Calculated properties

With PBEsol, we obtain for tetragonal CuAuMnGeSe4 (space group I-4) a νH of 0.388.
Calculations on half-Heusler ScRhTe with PBEsol yield a νH of 0.316, a polycrystalline longitudinal sound velocity of 5.089 km/s, a S-wave velocity of the polycrystalline material of 2.642 km/s and a Debye temperature from elastic wave velocities of 323.0 K.